Crystal	Symmetry	Case	Functional	Remark	Result
PdAgSb<sub>4</sub>	P4/mmm, No. 123	-	DFT (PBEsol)	-	compression modulus 84 GPa
Ni<sub>6</sub>In<sub>2</sub>N	P4/mmm, No. 123	neutral vacant In site, 36 atoms per supercell	r2SCAN meta-GGA	-	average outward relaxation of the first-neighbor shell around the defect -0.042 Å; maximum host-atom displacement 0.107 Å
BiHgOS	C2, No. 5	-	HSE06 hybrid DFT	-	calculated E<sub>g</sub> 2.48 eV
SrCaMg<sub>4</sub>	F-43m, No. 216	-	r2SCAN meta-GGA	metallic, and in good metals electrons carry most of the heat	bulk modulus divided by modulus of rigidity 1.52; longitudinal sound velocity 5.12 km/s; sound velocity v<sub>T</sub> (shear mode) 3.03 km/s; Debye sound velocity v<sub>D</sub> 3.35 km/s; Debye temperature T<sub>D</sub> 322 K; minimal lattice thermal conductivity (k<sub>min</sub>) 0.65 W m⁻¹ K⁻¹
Ca<sub>2</sub>La<sub>2</sub>Rh	P4/mmm, No. 123	-	r2SCAN meta-GGA	-	La-site V<sub>zz</sub> 2.41 ×10²¹ V/m²; η<sub>Q</sub>(La) 0.10; absolute value of the nuclear quadrupole coupling constant of lanthanum 12.0 MHz; highest La NQR frequency 2.57 MHz; Rh-site V<sub>zz</sub> -16.5 ×10²¹ V/m²; η<sub>Q</sub>(Rh) 0.00
W<sub>2</sub>As<sub>2</sub>O<sub>9</sub>	Pmn2<sub>1</sub>, No. 31	-	r²SCAN+rVV10	-	magnetization M 0.00 μ_B/atom
AuSbS<sub>2</sub>	Pnma, No. 62	-	r²SCAN+D3(BJ)	-	mean atomic volume 23.1 Å³ per atom
Fe4GaS8	F-43m	j: 1.05, double counting: fixed, bands: pbesol, kelvin: 600	PBEsol+DMFT at 600 K with J = 1.05 eV and a fixed double counting	-	minimum of the magnetic-ion character at the VBM and at the CBM (DMFT, 0 if gapless or if the gap is set by a wide band) 0.00 %
CsAgNpBr<sub>5</sub>	C2/c, No. 15	-	r²SCAN+U	-	magnetization M 0.00 μ_B/atom
W<sub>3</sub>Mo	I4/mmm, No. 139	(100) face, 4.5 Å thick layer	r2SCAN meta-GGA	-	vacuum work function 4.58 eV
Ni<sub>2</sub>PaO<sub>6</sub>	C2/m, No. 12	-	r²SCAN+U	-	magnetization M 0.11 μ_B/atom
β-Al<sub>0.5</sub>In<sub>0.5</sub>GaO<sub>3</sub>/β-Al<sub>0.75</sub>Ga<sub>1.25</sub>O<sub>3</sub> heterostructure, coherently strained to (010)-oriented β-Ga<sub>2</sub>O<sub>3</sub>	-	-	a dielectric-dependent hybrid with spin–orbit coupling	-	conduction-band edge of the second layer above that of the first layer 0.878 eV; calculated band gap E<sub>g</sub> of the first layer 4.691 eV; calculated band gap E<sub>g</sub> of the second layer 5.781 eV
AuIrTe<sub>2</sub>	R-3m, No. 166	-	r²SCAN+rVV10	-	Te-site V<sub>zz</sub> 7.88 ×10²¹ V/m²; η<sub>Q</sub>(Te) 0.00
NbIrGe	Pnma, No. 62	-	r2SCAN meta-GGA	metallic, and in good metals electrons carry most of the heat	bulk modulus divided by modulus of rigidity 2.36; longitudinal sound velocity 5.46 km/s; sound velocity v<sub>T</sub> (shear mode) 2.84 km/s; Debye sound velocity v<sub>D</sub> 3.18 km/s; Debye temperature T<sub>D</sub> 379 K; minimal lattice thermal conductivity (k<sub>min</sub>) 0.99 W m⁻¹ K⁻¹
Sc<sub>6</sub>Mg<sub>2</sub>N	Fm-3m, No. 225	(111) face, terminated by Sc<sub>3</sub>Mg over N	r2SCAN meta-GGA	-	γ<sub>surf</sub> 1.28 J m-2
InAuTi4N2	P-6m2	-	r2SCAN meta-GGA	-	resistivity at 300 K with current parallel to a 32 μΩ cm; ρ (I ∥ c) at 300 K 65 μΩ cm
Mn<sub>2</sub>FeCo	F-43m, No. 216	-	r2SCAN meta-GGA	-	magnetization M 1.08 μ_B/atom
In<sub>15</sub>SnBi<sub>4</sub>	P4/mmm, No. 123	-	r²SCAN+rVV10	-	real relative permittivity (n² − k²) at 633 nm -29; imaginary part of the relative permittivity at 633 nm 23
PuVO<sub>5</sub>	C2/c, No. 15	-	r²SCAN shifted to the HSE06 gap	-	calculated absorption threshold measured from the band-gap energy 0.18 eV; photon energy at which the direct absorption coefficient reaches 10 μm⁻¹ 2.91 eV; α<sub>dir</sub>(589 nm) 0.00 per μm; maximum theoretical PV efficiency for a 0.5-micrometer-thick absorber (direct absorption only) 10.6 %
Na<sub>2</sub>Sn(PO<sub>4</sub>)<sub>2</sub>	P-3, No. 147	-	r2SCAN meta-GGA	-	Na-site V<sub>zz</sub> -1.84 ×10²¹ V/m²; η<sub>Q</sub>(Na) 0.00; absolute value of the nuclear quadrupole coupling constant of sodium 4.62 MHz; highest Na NQR frequency 2.31 MHz; Sn-site V<sub>zz</sub> -1.77 ×10²¹ V/m²; η<sub>Q</sub>(Sn) 0.00
Sc<sub>6</sub>RuGa<sub>5</sub>	Cmmm, No. 65	-	r2SCAN meta-GGA	-	Ga 4p orbital occupancy per atom 2.4; occupied Ga 4p band centre relative to E<sub>F</sub> -2.68 eV
BaIn2Se4	Fddd	Se vacancy, site 32h at 0.0 0.25 0.66, in the growth that favours it most	r²SCAN+rVV10 with HSE06 band edges	further charges may be stable	energy of formation for net charge +2 with the electron chemical potential at the VBM -0.88 eV; energy of formation for net charge +1 with the electron chemical potential at the VBM 0.56 eV; energy of formation for net charge 0 with the electron chemical potential at the VBM 1.40 eV; energy of formation for net charge -1 with the electron chemical potential at the VBM 3.71 eV; energy of formation for net charge -2 with the electron chemical potential at the VBM 6.30 eV
In<sub>2</sub>Si<sub>2</sub>O<sub>7</sub>	C2/m, No. 12	-	r2SCAN meta-GGA	-	ΔH<sub>f</sub> -2.51 eV atom⁻¹
TbPO<sub>4</sub>	I4<sub>1</sub>/amd, No. 141	-	r2SCAN meta-GGA	-	maximum phonon frequency 1183 1/cm; highest zone-center longitudinal optical phonon frequency 1183 1/cm; average phonon frequency ⟨ω⟩ 478 1/cm; T<sub>D</sub> derived from the average phonon frequency 917 K; width of the widest forbidden frequency range between phonon bands 301 1/cm; E<sub>ZPE</sub> 88.9 meV atom⁻¹
C<sub>5</sub>H<sub>18</sub>N<sub>2</sub>O<sub>21</sub>Se<sub>6</sub>V<sub>3</sub>	P1, No. 1	-	r²SCAN+U+rVV10	-	E above hull 268 meV atom⁻¹; calculated density 3.05 g/cc
In<sub>4</sub>S<sub>3</sub>	Pnnm, No. 58	p-type carriers	r²SCAN with spin–orbit coupling	The undoped crystal's own electrons and holes change the coefficient by 10 μV/K or more up to 10¹⁸ per cm³ at 900 K, and the second set's often at heavier doping and lower temperature too. Those values hang on the gap, and on giving electrons and holes the same relaxation time. r2SCAN usually makes a gap too narrow. HSE06 gives these bands a gap of 1.03 eV	Seebeck coefficient (1e+18 cm⁻³ doping, 600 K) 512 uV/K; Seebeck coefficient (1e+19 cm⁻³ doping, 600 K) 318 uV/K; Seebeck coefficient (1e+20 cm⁻³ doping, 600 K) 154 uV/K; Seebeck coefficient (1e+21 cm⁻³ doping, 600 K) 48 uV/K
RbHS	Cmcm	+2% biaxial strain in the (001) plane, other dimensions held	r2SCAN meta-GGA	without LO-TO splitting	top zone-centre optical mode 2641 1/cm
CaAg<sub>2</sub>SiSe<sub>4</sub>	I222, No. 23	vacant Ca site	HSE06 hybrid DFT	-	(-/0) charge transition level above the VBM 0.02 eV; (-/0) charge transition level below the CBM 0.78 eV; (2-/-) charge transition level above the VBM 0.08 eV; (2-/-) charge transition level below the CBM 0.73 eV
Ta5N6	P63/mcm	-	r2SCAN meta-GGA	-	5d-projected local density of states at the Fermi level per eV per tantalum atom 0.59; 2p-projected local density of states at the Fermi level per eV per nitrogen atom 0.13
AsOF	P2<sub>1</sub>, No. 4	-	r²SCAN+rVV10 and r²SCAN	signs depend on the cell's orientation	piezoelectric matrix element d<sub>14</sub> (strain-charge form) 4.2 pC/N; piezoelectric matrix element d<sub>16</sub> (strain-charge form) -2.7 pC/N; piezoelectric matrix element d<sub>21</sub> (strain-charge form) -10.2 pC/N; piezoelectric matrix element d<sub>22</sub> (strain-charge form) -15.8 pC/N; piezoelectric matrix element d<sub>23</sub> (strain-charge form) 10.6 pC/N; piezoelectric matrix element d<sub>25</sub> (strain-charge form) 11.9 pC/N
CoZn<sub>4</sub>	P2<sub>1</sub>3, No. 198	-	r2SCAN meta-GGA	-	compression modulus 110 GPa
Sc<sub>2</sub>RuGa<sub>2</sub>	C2/m, No. 12	recoil-free γ-ray resonance absorption by ruthenium-99	r2SCAN meta-GGA	-	δ<sub>IS</sub> (Ru, rel. to Ru metal) -0.18 mm/s; e²qQ for Ru -0.68 mm/s; Ru-site V<sub>zz</sub> -8.72 ×10²¹ V/m²; η<sub>Q</sub>(Ru) 0.61